Within DFT (r2SCAN), ScRhAs (space group P-62m) is found to have a unit cell volume of 147.0 Å³ and a number of atoms in the cell of 9. CsK3S2 (space group P-4m2) was studied in DFT (r2SCAN), where its volume of the unit cell equals 222.0 Å³ and its number of formula units Z equals 1. Within MACE-MPA-0 (machine-learned potential), Mg4RhAg (space group P4/mmm) is found to have a unit cell volume of 109.3 Å³ and a number of formula units Z of 1. Li2CdSiS2Se2 (space group Cc) was studied in DFT (r2SCAN), where its unit cell volume (Z = 4) equals 708.2 Å³. BaCaAsF (space group P4/nmm) was studied in DFT (PBEsol), where its unit-cell volume equals 208.6 Å³, its number of formula units Z equals 2 and its volume per atom equals 26.08 Å³. CsRbKScH6 (space group F-43m) was studied in DFT (PBE), where its unit cell volume (40 atoms) equals 800.2 Å³. MnFeNi4Ga2 (space group P4/mmm) was studied in DFT (r2SCAN), where its unit cell volume (Z = 1) equals 94.53 Å³. Sr2In2PAs (space group P-6m2) was studied in DFT (r2SCAN), where its cell volume (6 atoms) equals 171.6 Å³. Within DFT (r2SCAN), Mn2Cu3Be3 (space group I4/mmm) is found to have a volume of the unit cell of 350.1 Å³ and a number of formula units Z of 4. Within SevenNet-l3i5 (machine-learned potential), Rb2HgSnSe4 (space group I-42m) is found to have a cell volume V of 522.2 Å³, a number of atoms in the cell of 16 and a volume per atom of 32.64 Å³. Within DFT (PBEsol), Na2SiMoN4 (space group I-4) is found to have a cell volume of 216.3 Å³, a number of formula units Z of 2 and a volume per atom of 13.52 Å³. Co4GeSi3 (space group R3) was studied in DFT (PBE), where its unit-cell volume (hexagonal axes) equals 270.6 Å³, its number of atoms in the cell equals 24 and its volume per atom equals 11.28 Å³. Nb2PtAl (space group P4/mmm) was studied in DFT (r2SCAN), where its volume of the conventional unit cell equals 65.24 Å³, its number of atoms in the cell equals 4 and its volume per atom equals 16.31 Å³. B20 CoGe (space group P213) was studied in SevenNet-0 (machine-learned potential), where its cell volume V (8 atoms) equals 100.6 Å³ and its volume per atom equals 12.58 Å³. Within DFT (PBE), InGaP2 (space group Amm2) is found to have a unit-cell volume of 769.4 Å³ and a number of formula units Z of 8. Within DFT (r2SCAN), Co6PtNi (space group Pmm2) is found to have a volume of the unit cell (8 atoms) of 91.17 Å³ and a volume per atom of 11.40 Å³. Within DFT (PBE), wurtzite-stannite CZTS is found to have a cell volume of 327.0 Å³ and a number of atoms in the cell of 16. Within DFT (r2SCAN), Sr2PbO2(SO4) (space group Cmc21) is found to have a cell volume of 678.0 Å³ and a number of formula units Z of 4. CsInBrCl (space group R3m) was studied in r2SCAN+rVV10, where its unit cell volume (hexagonal axes, 12 atoms) equals 458.8 Å³ and its volume per atom equals 38.23 Å³. Within DFT (LDA), Cu3SbTe2S2 (space group Cmm2) is found to have a unit-cell volume of 356.4 Å³ and a number of formula units Z of 2. Pb2TiO6 (space group Pbcn) was studied in r2SCAN+rVV10, where its conventional cell volume equals 441.7 Å³ and its number of formula units Z equals 4. Ni3P2 (space group P-4m2) was studied in DFT (r2SCAN), where its unit cell volume equals 60.22 Å³, its number of atoms in the cell equals 5 and its volume per atom equals 12.04 Å³. Within PBEsol+D3(BJ), AuS (gold monosulfide) (space group Fm-3m) is found to have a cell volume V of 134.0 Å³ and a number of formula units Z of 4. Within DFT (PBEsol), Be2GeSiSb4 (space group I-4) is found to have a unit cell volume of 391.8 Å³, a number of atoms in the cell of 16 and a volume per atom of 24.49 Å³. Within DFT (r2SCAN), La2Cu2In (space group Pbam) is found to have a unit-cell volume (Z = 4) of 487.6 Å³. Within r2SCAN+U, FeTi(PO4)2 (space group P1) is found to have a unit-cell volume of 441.0 Å³, a number of formula units Z of 3 and a volume per atom of 12.25 Å³. FeIr2Al4 (space group I4/mmm) was studied in DFT (PBEsol), where its unit-cell volume (14 atoms) equals 199.7 Å³. CsCrPuS3 (space group Cmcm) was studied in r2SCAN+rVV10, where its volume of the unit cell equals 662.4 Å³, its number of atoms in the cell equals 24 and its volume per atom equals 27.60 Å³. In2Bi (space group P6/mmm) was studied in DFT (r2SCAN), where its conventional cell volume (3 atoms) equals 87.03 Å³. Within GFN1-xTB (tight binding), AlGa3SbAs3 (space group R3m) is found to have a conventional cell volume (hexagonal axes) of 590.2 Å³, a number of formula units Z of 3 and a volume per atom of 24.59 Å³. Within OFR2, V7Cu (space group I4/mmm) is found to have a unit-cell volume (Z = 2) of 206.4 Å³. Cs2HgF4 (space group I4/mmm) was studied in DFT (r2SCAN), where its volume of the unit cell (14 atoms) equals 314.1 Å³ and its volume per atom equals 22.43 Å³.